Simulation summary

At the optB86b-vdW level, B19 PdTi in #51 shows a spin contribution to the Ti magnetic moment of 0.00 μ_B.